At the Ziman's formula (on r2SCAN's electron-phonon coupling, with PBEsol's spin-orbit correction) level, AlRe4Ti5 (P4/m) (spin-orbit: if heavy) shows a temperature coefficient of the phonon-limited resistivity at 300 K (r2SCAN, with any spin-orbit correction) of 0.387 % per K.
At the Ziman's formula (on r2SCAN's electron-phonon coupling, with PBEsol's spin-orbit correction) level, In4PtY (Cmcm) shows a temperature coefficient of the phonon-limited resistivity at 300 K (r2SCAN, with any spin-orbit correction) of 0.343 % per K.